Simulation summary

rhombohedral URb₂CsF₆ (R3)
functional: r2SCAN+U shifted to the HSE06 gap
refractive index extrapolated to infinite wavelength: 1.48
optical dielectric constant: 2.20
refractive index at a wavelength of 589 nm: 1.50
birefringence in the long-wavelength limit: 0.004
birefringence at 589 nm: 0.010
direct-transition absorption onset at α = 1 × 10⁴ cm⁻¹: 3.07 eV